DFT results

According to DFT (PBEsol), Al1 As1 Ga2 In1 N3 (Cm, no. 8) has a unit-cell volume (16 atoms) of 258.9 Å³.

At the PBEsol+D3(BJ) level, Cu2 Mg1 O4 Si1 (C2/m, no. 12) shows a unit-cell volume of 159.2 Å³ and a number of atoms in the cell of 16.

At the DFT (PBEsol) level, Fe3 Ge2 Mo3 (R32, no. 155) shows a unit-cell volume (hexagonal axes, 24 atoms) of 313.7 Å³.

At the PBE+D3(BJ) level, HfSSe (C2/m) shows a unit-cell volume (12 atoms) of 276.3 Å³ and a volume per atom of 23.03 Å³.

According to optB88-vdW, Cd1 Mg1 S3 Se1 Zn2 (Cm, no. 8) has a unit-cell volume of 366.6 Å³ and a number of formula units Z of 2.

According to SevenNet-l3i5 (machine-learned potential), Co7 Fe1 (P-6m2, no. 187) has a unit-cell volume (Z = 1) of 86.52 Å³.

According to r2SCAN meta-GGA, Ni3 W1 (Pm-3m, no. 221) has a unit-cell volume of 47.11 Å³ and a number of atoms in the cell of 4.

At the PET-MAD-S 1.6+D3(BJ) (machine-learned potential) level, Cl6 In1 Lu1 (C2/c, no. 15) shows a unit-cell volume of 876.7 Å³, a number of formula units Z of 4 and a volume per atom of 27.40 Å³.